hexagonal Ba$_{6}$BiLiN$_{2}$ [P$\bar{6}$m2] by SevenNet-0 (machine-learned potential) -> cell volume V (Z = 1) 380.3 Å³, volume per atom 38.03 Å³
monoclinic NiO$_{6}$Pb$_{2}$Te [C2/m] by HSE -> unit cell volume 253.8 Å³, number of atoms in the cell 20
hexagonal CuNiP [P$\bar{6}$2m] by GGA-PBE -> cell volume (Z = 3) 106.7 Å³, volume per atom 11.85 Å³
Sn [Pm-3m] by DFT-LDA -> conventional cell volume (1 atom) 27.54 Å³
triclinic Ag$_{4}$CdS$_{4}$Se$_{4}$Si$_{2}$Zn [P1] by MACE-MPA-0 (machine-learned potential) -> cell volume 384.3 Å³, number of formula units Z 1, volume per atom 24.02 Å³
WRu2Ag [Ama2] by GGA-PBEsol -> cell volume 231.5 Å³, number of atoms in the cell 16
tetragonal AlNb$_{2}$Sc [P4/mmm] by r²SCAN -> volume of the unit cell (Z = 1) 73.63 Å³, volume per atom 18.41 Å³
orthorhombic Ba$_{3}$GeO [Imma] by r2SCAN+rVV10 -> conventional cell volume 608.8 Å³, number of atoms in the cell 20, volume per atom 30.44 Å³
trigonal FrH$_{3}$Rb$_{2}$ [P$\bar{3}$m1] by PET-MAD-S 1.6 (machine-learned potential) -> volume of the unit cell (Z = 1) 177.1 Å³
cubic FeNSc$_{3}$ [Pm$\bar{3}$m] by SCAN -> volume of the conventional unit cell 83.72 Å³, number of atoms in the cell 5, volume per atom 16.74 Å³
trigonal MnO$_{4}$Zn$_{3}$ [P3m1] by r2SCAN+U -> unit cell volume (Z = 1) 97.36 Å³, volume per atom 12.17 Å³
tetragonal AlCu$_{2}$InSe$_{4}$ [I$\bar{4}$] by HSE -> conventional cell volume (16 atoms) 374.1 Å³